{"formula": "Sr3Ga2N4", "sg": "Pnna", "xc": "DFT-HSE06", "magnetic moment per atom [μB/atom]": 0.00}
{"formula": "TaOI2", "sg": "C2/m", "xc": "HSE06+D3", "magnetic moment per atom [μB/atom]": 0.00}